Simulation summary

Crystal & Symmetry & Method & Result \\
\hline
LaPdGe$_{3}$ & I4mm & r²SCAN & mean Bader atomic volume of lanthanum 22.4 Å^3; mean Bader atomic volume of palladium 20.4 Å^3; mean Bader atomic volume of germanium 19.6 Å^3 \\
Cs$_{2}$U$_{2}$SnTe$_{6}$ & C2/m & r2SCAN+rVV10 & mean Bader atomic volume of cesium 40.9 Å^3; mean Bader atomic volume of uranium 23.1 Å^3; mean Bader atomic volume of tin 26.1 Å^3; mean Bader atomic volume of tellurium 48.3 Å^3 \\
Cs$_{2}$TlBaBr$_{5}$ & Cmc2$_{1}$ & r2SCAN+rVV10 & mean Bader atomic volume of cesium 40.4 Å^3; mean Bader atomic volume of thallium 34.9 Å^3; mean Bader atomic volume of barium 28.8 Å^3; mean Bader atomic volume of bromine 44.6 Å^3 \\
C$_{5}$H$_{8}$N$_{4}$O$_{2}$ & Pca2$_{1}$ & r2SCAN+rVV10 & mean Bader atomic volume of carbon 7.3 Å^3; mean Bader atomic volume of hydrogen 5.8 Å^3; mean Bader atomic volume of oxygen 15.6 Å^3; mean Bader atomic volume of nitrogen 13.1 Å^3 \\
Pd4Cu3In & I4/mmm & r²SCAN & mean Bader atomic volume of palladium 16.3 Å^3; mean Bader atomic volume of copper 11.4 Å^3; mean Bader atomic volume of indium 14.3 Å^3 \\
YMg11Cu & C2/m & r²SCAN & mean Bader atomic volume of yttrium 22.5 Å^3; mean Bader atomic volume of magnesium 14.5 Å^3; mean Bader atomic volume of copper 64.5 Å^3 \\
LaRuGe & I4/mmm & r²SCAN & mean Bader atomic volume of lanthanum 24.6 Å^3; mean Bader atomic volume of ruthenium 18.4 Å^3; mean Bader atomic volume of germanium 24.2 Å^3 \\
Cs$_{2}$AgCuCl$_{4}$ & Fddd & r2SCAN+rVV10 & mean Bader atomic volume of cesium 38.4 Å^3; mean Bader atomic volume of silver 21.4 Å^3; mean Bader atomic volume of copper 14.2 Å^3; mean Bader atomic volume of chlorine 31.3 Å^3 \\
Y$_{6}$RuO$_{12}$ & R-3 & r²SCAN & mean Bader atomic volume of yttrium 12.4 Å^3; mean Bader atomic volume of ruthenium 9.6 Å^3; mean Bader atomic volume of oxygen 14.2 Å^3 \\
SrSnSi & C2/m & r²SCAN & mean Bader atomic volume of strontium 21.0 Å^3; mean Bader atomic volume of tin 35.7 Å^3; mean Bader atomic volume of silicon 28.5 Å^3 \\
Ta$_{4}$InGeC$_{2}$ & P-6m2 & r²SCAN & mean Bader atomic volume of tantalum 13.7 Å^3; mean Bader atomic volume of indium 22.5 Å^3; mean Bader atomic volume of germanium 18.9 Å^3; mean Bader atomic volume of carbon 11.3 Å^3 \\
Ag$_{2}$Mo$_{2}$O$_{5}$(SeO$_{3}$)$_{2}$ & C2/c & r²SCAN & mean Bader atomic volume of silver 18.3 Å^3; mean Bader atomic volume of molybdenum 9.1 Å^3; mean Bader atomic volume of selenium 14.4 Å^3; mean Bader atomic volume of oxygen 13.5 Å^3 \\